Simulation summary

crystal; symmetry; functional; result
TaSi₅C₆; No. 156; DFT-PBEsol; unit cell volume (12 atoms) 131.6 Å³
BaPdAs₂; No. 63; DFT-r2SCAN; "unit cell volume 454.4 Å³; number of atoms in the cell 16; volume per atom 28.40 Å³"
BaZnGa; No. 44; r2SCAN+D3(BJ)+SOC; "unit cell volume 305.0 Å³; number of formula units Z 4"
K₂Pt₄Zn₃; No. 72; DFT-r2SCAN; unit cell volume (Z = 4) 799.6 Å³
Co₃NiSi₄; No. 146; SevenNet-l3i5 (machine-learned potential); "unit cell volume (hexagonal axes) 263.5 Å³; number of atoms in the cell 24"
LiNi3; Imm2; DFT-r2SCAN; unit cell volume (Z = 2) 84.32 Å³
ThGeO4; I41/amd; r2SCAN+rVV10; "unit cell volume 343.0 Å³; number of atoms in the cell 24; volume per atom 14.29 Å³"
CdIn₂GeO₆; No. 146; rMS-RPBEl; unit cell volume (hexagonal axes, Z = 3) 373.4 Å³
In4P2AsSb; Pmm2; GFN1-xTB (tight binding); unit cell volume (8 atoms) 228.7 Å³
CrTh₂TiN₆; No. 146; DFT-r2SCAN; "unit cell volume (hexagonal axes) 360.6 Å³; number of atoms in the cell 30; volume per atom 12.02 Å³"
YGaSc2Al2N6; C2; MACE-MPA-0 (machine-learned potential); "unit cell volume 259.5 Å³; number of formula units Z 2"
Ga4V2O9; C2/m; r2SCAN+U; "unit cell volume (Z = 4) 645.0 Å³; volume per atom 10.75 Å³"
Mn₂Ru₅Co; No. 156; DFT-r2SCAN; unit cell volume (8 atoms) 107.8 Å³
LiHfCuP₂; No. 156; DFT (LDA); "unit cell volume 73.50 Å³; number of atoms in the cell 5"
Y₂NBi; No. 129; DFT-PBEsol; unit cell volume (8 atoms) 181.4 Å³
CSi₃; No. 11; DFT-r2SCAN; "unit cell volume 123.8 Å³; number of atoms in the cell 8"
CsIF; No. 139; r2SCAN+rVV10; "unit cell volume 398.3 Å³; number of formula units Z 4"
In2Al2As3Bi; Amm2; r2SCAN+D3(BJ); unit cell volume (Z = 2) 436.9 Å³
PbTiGeO₅; No. 15; DFT-r2SCAN; "unit cell volume 417.6 Å³; number of formula units Z 4"
Ag₃WCl₈; No. 21; r2SCAN+U+rVV10; "unit cell volume 606.7 Å³; number of atoms in the cell 24; volume per atom 25.28 Å³"
L10 platinum manganese; -; revPBE; "unit cell volume 29.88 Å³; number of formula units Z 1"
CuCoO₃; No. 1; r2SCAN+U; "unit cell volume 179.6 Å³; number of formula units Z 4; volume per atom 8.980 Å³"
Ga₄P₂AsSb; No. 8; GFN1-xTB (tight binding); unit cell volume (16 atoms) 388.9 Å³
Pt₇Zn; No. 225; optB86b-vdW; "unit cell volume 484.6 Å³; number of formula units Z 4"
Ta₂MoVC₄; No. 25; SevenNet-l3i5 (machine-learned potential); unit cell volume (Z = 1) 85.30 Å³
Sr₄Zn₂Sb₃P; No. 8; DFT-PBEsol; "unit cell volume 585.6 Å³; number of formula units Z 2; volume per atom 29.28 Å³"
Ta₂VBi; No. 123; r2SCAN+rVV10; "unit cell volume 322.9 Å³; number of atoms in the cell 16; volume per atom 20.18 Å³"
Cr₂WO₆; No. 162; DFT-r2SCAN; "unit cell volume 89.37 Å³; number of atoms in the cell 9; volume per atom 9.930 Å³"
Ra5Nb2O9(O2); Cm; DFT-r2SCAN; "unit cell volume 621.0 Å³; number of formula units Z 2; volume per atom 17.25 Å³"
EuTa₂Nb₄O₁₆; No. 38; PBE+U; unit cell volume (Z = 2) 615.9 Å³
ZrWC; No. 189; SCAN+rVV10; unit cell volume (9 atoms) 119.7 Å³
Ag2CdGeTe4; I-42m; DFT-r2SCAN; "unit cell volume 516.1 Å³; number of atoms in the cell 16"